Computed values

TaNi2Pd (space group Pmmn) | EAM (force field) | unit-cell volume: 107.3 Å³ | number of atoms in the cell: 8
BiSbTe₃ (space group Immm) | r2SCAN | unit-cell volume (20 atoms): 658.4 Å³